First-principles data

We ran r2SCAN meta-GGA on Ti3Ru4Al in Pmmm, No. 47 and found that its unit cell volume (Z = 1) is 113.0 Å³.
We ran DFT (PBEsol) on CaMgSF2 in P4mm, No. 99 and found that its unit cell volume is 80.09 Å³ and its number of atoms in the cell is 5.